At the r²SCAN level, InRuSc4 (space group #15) shows a ΔE_hull of 80 meV/atom, an E_coh per atom of 4.55 eV atom⁻¹, a total density of states (TDOS) at EF of 0.97 per eV per atom, an unrenormalized Sommerfeld coefficient γ0 of 13.68 mJ/(mol K²) and a volumetric mass density of 4.78 g/cm^3. At the r²SCAN level, AlNi2Sc2 (space group #15) shows a ΔE_hull of 9 meV/atom, an E_coh per atom of 4.77 eV atom⁻¹, a total density of states (TDOS) at EF of 0.67 per eV per atom, an unrenormalized Sommerfeld coefficient γ0 of 7.85 mJ/(mol K²) and a volumetric mass density of 4.85 g/cm^3. At the r²SCAN level, AlAu5Zn4 (space group #123) shows a ΔE_hull of 30 meV/atom, an E_coh per atom of 2.90 eV atom⁻¹, a total density of states (TDOS) at EF of 0.23 per eV per atom, an unrenormalized Sommerfeld coefficient γ0 of 5.4 mJ/(mol K²), a volumetric mass density of 13.48 g/cm^3 and an E_form (SOC) of -0.248 eV atom⁻¹. At the r²SCAN level, La2PtRhZn4 (space group #38) shows a ΔE_hull of 27 meV/atom, an E_coh per atom of 3.79 eV atom⁻¹, a total density of states (TDOS) at EF of 0.45 per eV per atom, an unrenormalized Sommerfeld coefficient γ0 of 8.56 mJ/(mol K²), a volumetric mass density of 8.72 g/cm^3 and an E_form (SOC) of -0.674 eV atom⁻¹.